First-principles data

* BaYFeO4 (Pnma): r2SCAN+U volume of the conventional unit cell 770.6 Å³, number of formula units Z 8, volume per atom 13.76 Å³
* TaNb2Te2 (I4/mmm): r2SCAN+rVV10 volume of the conventional unit cell 224.4 Å³, number of atoms in the cell 10